DFT results

We ran MACE-MPA-0 (machine-learned potential) on Na2LiFeH6 (P-3m1) and found that its ΔE_f is -0.24 eV atom⁻¹. When free holes in C16H14CdN6S4 (P-1) is calculated with r2SCAN + SOC (remark: The holes are so heavy that they may hop rather than move in bands, which the calculation assumes), the (S²σ/τ)_max at T = 300 K is 3.9 ×10¹⁰ W/(m K² s), the (S²σ/τ)_max at T = 600 K is 5.1 ×10¹⁰ W/(m K² s) and the (S²σ/τ)_max at T = 900 K is 4.9 ×10¹⁰ W/(m K² s). We ran r2SCAN+rVV10 on La3RuBr3 (I4_132) and found that its Ru quadrupolar coupling constant C_Q (absolute value) is 77.8 MHz, its highest Ru NQR frequency is 23.3 MHz, its EFG V_zz (Br) is 4.03 ×10²¹ V/m², its asymmetry parameter η of the Br EFG tensor is 0.38, its Br quadrupolar coupling constant C_Q (absolute value) is 30.1 MHz and its highest Br NQR frequency is 15.4 MHz. We ran DFT-PBEsol on Cd5Ag (P-6m2) and found that its K_0 is 71 GPa. We ran r2SCAN+rVV10 on copper aluminum ditelluride (I-42d) (600 K) and found that its median heat-carrier MFP is 89 nm, its median group velocity of heat-carrying phonons is 2.1 km s⁻¹ and its thermal-conductivity-weighted median phonon lifetime is 39 ps. We ran DFT-r2SCAN on La4CoRu (P2_1/c) and found that its occupation n_4d per Ru atom is 7.4 and its occupied Ru 4d band center relative to the Fermi level is -2.04 eV. When HfPd2Pt5 (Fmmm) is calculated with DFT-r2SCAN, the volume-normalized absorption cross section of a small nanosphere in water (400–700 nm) is 12 μm²/μm³ and the volume-normalized absorption cross section of a small nanosphere in water (700–1350 nm) is 2.9 μm²/μm³. When Fr2SiCl6 (Fm-3m) is calculated with r2SCAN + SOC, the valence-band spin-orbit splitting Δ_SO is 0.068 eV, the spin-splitting energy ΔE (VB) is 0.00 meV, the valence-band spin-splitting coefficient α is 0.00 eV Å, the SOC-induced conduction-band spin splitting is 0.00 meV and the spin-splitting coefficient α_CB is 0.00 eV Å. We ran r2SCAN+rVV10 with dielectric-dependent hybrid r2SCAN band edges on tetragonal copper gallium sulfide (101) on tetragonal copper aluminum disulfide (101), coincidence cell 2 (remark: not checked against measurements) and found that its valence band offset E_v(film) − E_v(substrate) is 0.40 eV and its conduction band offset E_c(film) − E_c(substrate) is -0.75 eV. We ran r2SCAN shifted to the HSE06 gap on SrLa2PtO5 (P4/mbm) and found that its threshold energy for direct absorption of 1 per micrometer is 4.19 eV, its calculated offset of the absorption onset above the band gap is 0.37 eV, its threshold energy for direct absorption of 10 per micrometer is 4.36 eV, its α at 589 nm (direct transitions only) is 0.00 per μm and its ideal PCE at 0.5 μm absorber thickness (direct transitions only) is 0.0 %. We ran DFT-r2SCAN on CaLaPdSn2 (C2/m) and found that its bare conduction-electron plasma energy E_p is 2.72 eV, its smallest eigenvalue of the unscreened plasma frequency tensor is 2.38 eV, its lowest volume plasmon energy E_p is 12.29 eV, its solar absorptivity of the opaque material is 52 %, its visible light transmittance of a 10 nm film is 27 % and its spectral width of the indefinite-permittivity range is 0.00 eV. We ran DFT-r2SCAN on Y3ReB7 (Cmcm) and found that its occupation n_4d per Y atom is 2.0, its occupied Y 4d band center relative to the Fermi level is -2.97 eV, its occupation n_5d per Re atom is 5.7, its occupied Re 5d band center relative to the Fermi level is -2.85 eV, its occupation n_2p per B atom is 2.5 and its occupied B 2p band center relative to the Fermi level is -3.67 eV. We ran DFT-r2SCAN on SrIrO4 (Cmc21) and found that its E above hull is 64 meV per atom, its E_coh is 4.95 eV atom⁻¹, its D_calc is 7.19 g/cm³ and its E_form (SOC) is -1.587 eV atom⁻¹. We ran rMGGAC on LiIrSn2 (Cmcm) and found that its density of states N(E) averaged over approximately E_F ± 0.2 eV is 0.336 states/eV per atom. We ran DFT-r2SCAN on KGa (Pnma) and found that its average K Bader charge is 0.72 e and its average Ga Bader charge is -0.72 e. When Ti3Rh6Al (P2_1/m) is calculated with DFT-r2SCAN, the ρλ product along the least favorable axis is 33.0 ×10⁻¹⁶ Ω m². When monoclinic ditellurium pentoxide (001) deposited on tetragonal magnesium fluoride (101) is calculated with r2SCAN+rVV10, the ideal work of separation is 0.965 J/m2, the shortest nearest-neighbor distance across the interface is 2.00 angstrom and the dipole potential step across the interface is -0.0322 eV. When Ir2CuAl (P4/mmm) is calculated with PET-OMat-S (machine-learned potential), the arithmetic mean of the Voigt and Reuss shear moduli is 96.62 GPa, the aggregate Young's modulus Y (VRH) is 253.8 GPa, the C11 is 385.1 GPa, the C12 is 113.0 GPa, the C13 is 183.9 GPa and the C33 is 306.8 GPa. When LiIn(CO3)2 (R-3) is calculated with r2SCAN + SOC, the spin-splitting energy ΔE (VB) is 0.00 meV, the valence-band spin-splitting coefficient α is 0.00 eV Å, the SOC-induced conduction-band spin splitting is 0.00 meV and the spin-splitting coefficient α_CB is 0.00 eV Å. We ran r2SCAN + SOC on CsTlAg2F6 (R3) and found that its spin-splitting energy ΔE (VB) is 49 meV and its SOC-induced conduction-band spin splitting is 0.00 meV. When Zn2InCrS5 (P6_3/mmc) is calculated with r2SCAN+rVV10, the V/N is 20.1 Å³/atom. When Hf3CoGa3Ge2 (P-62m) is calculated with DFT-r2SCAN, the plasma frequency ω_p is 3.14 eV, the Fermi velocity v_F (rms) is 4.01 ×10⁵ m/s, the product of resistivity and mean free path is 21.6 ×10⁻¹⁶ Ω m², the ω_p,min is 2.97 eV, the highest plasma frequency ω_p in any direction is 3.22 eV and the product of bulk resistivity and mean free path (ρ_0λ) along the optimal axis is 21.1 ×10⁻¹⁶ Ω m². We ran DFT-HSE06 on BaWS4 (I41/a) and found that its calculated band-gap energy is 2.33 eV. We ran DFT-r2SCAN on Gd3BiO3 (C2/m) (600 K) and found that its a-axis lattice thermal conductivity is 1.2 W m⁻¹ K⁻¹, its κ_L,b is 1.8 W m⁻¹ K⁻¹ and its κ_L,c is 1.0 W m⁻¹ K⁻¹. When As2O2Se (I4/mmm) is calculated with DFT-r2SCAN, the D_calc is 6.081 g/cm³, the average nearest-neighbor distance ⟨d_NN⟩ is 2.290 angstrom, the cell length a is 3.573 angstrom, the lattice constant c is 11.16 angstrom and the mean As-site bond distance (CN = 4) is 2.104 angstrom. When TaNbRu6 (Fm-3m) is calculated with revTPSS, the magnetization M is 0.00 Bohr magnetons per atom. We ran r2SCAN with HSE06 band edges on an O vacancy in Zn3BeO4 (Pmn2_1) (Wyckoff position 4b at (0.22, 0.68, 0.6), most favourable chemical potential limit for the defect) (remark: further charges may be stable) and found that its formation energy with the Fermi level at midgap is 0.75 eV. We ran r2SCAN+U on trirutile iron tellurate (600 K) and found that its upper cut-off frequency enclosing 50% of the integrated spectral thermal conductivity κ(ω) is 89 cm-1 and its upper cut-off frequency enclosing 90% of the integrated spectral thermal conductivity κ(ω) is 227 cm-1. When BaPt(BO3)2 (R-3) is calculated with r2SCAN shifted to the HSE06 gap, the long-wavelength refractive index is 1.97, the optical dielectric constant is 3.90, the n at 589 nm is 2.03, the zero-frequency electronic birefringence Δn(0) is 0.175, the birefringence (λ = 589 nm) is 0.208 and the Abbe value is 22. We ran DFT-PBEsol on Y3PdMg2 (P4/mmm) and found that its V/N is 24.3 Å³/atom. When AlNb2W3 (P2/m) is calculated with DFT (LDA), the calculated band-gap energy is 0.00 eV. When Ba2WN3 (P-1) (600 K) is calculated with DFT-r2SCAN, the median heat-carrier MFP is 12 nm, the median group velocity of heat-carrying phonons is 2.1 km s⁻¹ and the thermal-conductivity-weighted median phonon lifetime is 5.2 ps.